Calculated properties

monolayer Bi2Te3 on HfN(100) / r2SCAN+rVV10 / unrelaxed interfacial cleavage energy 1.31 J/m2 / interfacial spacing 2.92 Å / work function Φ of the contact 2.27 eV / vacuum level (VL) shift due to the added sheet 1.77 eV
Co₂Ni₂GeSi (space group P4mm) / HSE06 / computed band gap 0.00 eV
CoAl5Te3O18 (space group Cmm2), (131) surface, no spin / r2SCAN / γ_surf 1.58 J/m2
LaYCuZn (space group F-43m), on the lattice of LaYAgZn / PBEsol / electron-phonon coupling strength λ 0.848 / conduction-electron mean free path at 300 K 2.110 nm